As measured, unstrained SiC (6H, P63mc) has a hole mass of 1 m_e (single overall value). Calculations on trigonal carborundum (P3m1) (under biaxial strain of -1% in the (11-20) plane) with GFN1-xTB (tight binding) yield a directionally averaged hole effective mass (harmonic mean) of 0.839 m₀, a strain energy E<sub>s</sub> of 3.264 meV per atom and an average in-plane normal stress (+ tensile, − compressive) of -4.691 GPa. Calculations on Ta2Ni on GaSb(110) with r²SCAN with HSE06 band edges (remark: this method failed its lab check) yield an n-type Schottky barrier of 0.38 eV and a p-type Schottky barrier of 0.16 eV. Calculations on a N<sub>i</sub> center in Al<sub>50</sub>N<sub>50</sub> glass (averaged over sites, E<sub>F</sub> = E<sub>VBM</sub>, relative to N<sub>2</sub> molecules) with HSE06 (remark: this method failed its lab check in oxides; a learned potential made the glass) yield a defect formation energy (q = +1) of 0.78 eV, a defect formation energy (q = 0) of 1.79 eV, a defect formation energy (q = -1) of 2.95 eV, a defect formation energy (q = -2) of 5.86 eV and a defect formation energy (q = -3) of 7.98 eV. Calculations on monoclinic Y<sub>5</sub>TiP<sub>6</sub> (C2/m) with r²SCAN yield an elastic stiffness C44 of 81.5 GPa, an elastic stiffness C55 of 80.9 GPa, an elastic stiffness C66 of 66.5 GPa, an elastic stiffness C15 of -20.2 GPa, an elastic stiffness C25 of 19.8 GPa and an elastic stiffness C35 of -0.4 GPa.